We ran r²SCAN on hexagonal SrPd3Be2 (#191) and found that its cell volume (6 atoms) is 94.02 Å³ and its volume per atom is 15.67 Å³. We ran MACE-MPA-0 (machine-learned potential) on tetragonal AgHg2GaTe4 (#82) and found that its cell volume is 553.1 Å³, its number of atoms in the cell is 16 and its volume per atom is 34.57 Å³. When Ge3SeTe2 (P-3m1) is calculated with r²SCAN, the cell volume is 150.2 Å³ and the number of formula units Z is 1. When monoclinic Au2VSb (#12) is calculated with r2SCAN+rVV10, the cell volume (16 atoms) is 323.4 Å³ and the volume per atom is 20.21 Å³. We ran r²SCAN on tetragonal VCoGe (#129) and found that its cell volume (Z = 2) is 85.91 Å³. We ran r2SCANh on orthorhombic TiP2S6 (#43) and found that its cell volume (Z = 8) is 1889 Å³ and its volume per atom is 26.24 Å³. When tetragonal ordered Mg0.5Cd0.5S (#122) is calculated with r2SCAN+D3(BJ)-ATM, the cell volume is 378.7 Å³ and the number of atoms in the cell is 16. When orthorhombic HfTi2VSi4 (#47) is calculated with PET-OMat-S (machine-learned potential), the cell volume is 120.2 Å³ and the number of formula units Z is 1. We ran r2SCAN+rVV10 on LaRuF7 (P-1) and found that its cell volume (18 atoms) is 246.6 Å³ and its volume per atom is 13.70 Å³. When tetragonal Ta17Se3S4 (#129) is calculated with r2SCAN+rVV10, the cell volume (48 atoms) is 850.1 Å³. When tetragonal AgCdHgGaTe4 (#82) is calculated with PET-OMAD-S (machine-learned potential), the cell volume (Z = 2) is 514.8 Å³ and the volume per atom is 32.18 Å³. When hexagonal WNbO4 (#187) is calculated with PBE+D3(BJ), the cell volume (6 atoms) is 71.40 Å³ and the volume per atom is 11.90 Å³. When PrBr2 (R3m) is calculated with r2SCAN+rVV10, the cell volume (hexagonal axes) is 291.1 Å³ and the number of atoms in the cell is 9. When MgTe (Fm-3m) is calculated with GGA-PBEsol, the cell volume is 205.5 Å³ and the number of atoms in the cell is 8. When orthorhombic TiNb5N6 (#65) is calculated with GGA-PBE, the cell volume is 253.3 Å³ and the number of atoms in the cell is 24. When cubic NiTa2 (#225) is calculated with GGA-PBEsol, the cell volume is 203.4 Å³ and the number of atoms in the cell is 12. When orthorhombic TiSiO4 (#65) is calculated with GGA-PBEsol, the cell volume is 109.4 Å³, the number of formula units Z is 2 and the volume per atom is 9.115 Å³. We ran AM05 on wurtzite CdTe (P63mc) and found that its cell volume (4 atoms) is 139.5 Å³ and its volume per atom is 34.88 Å³. When trigonal Co2N (#162) is calculated with r²SCAN, the cell volume is 79.89 Å³, the number of atoms in the cell is 9 and the volume per atom is 8.876 Å³. We ran SevenNet-0 (machine-learned potential) on rhombohedral Ba2AuO2Cl (#166) and found that its cell volume (hexagonal axes, 18 atoms) is 484.1 Å³ and its volume per atom is 26.90 Å³. We ran r²SCAN on Mg4HgSeTe4 (Imm2) and found that its cell volume (20 atoms) is 653.7 Å³. When Sc2Ti3Ge4 (P21/c) is calculated with r²SCAN, the cell volume (Z = 2) is 311.2 Å³. When hexagonal Lu (#194) is calculated with PET-MAD-S 1.6 (machine-learned potential), the cell volume (2 atoms) is 56.24 Å³. When rhombohedral Yb6Ga2As2Se5 (#166) is calculated with r2SCAN+rVV10, the cell volume (hexagonal axes) is 1058 Å³ and the number of atoms in the cell is 45.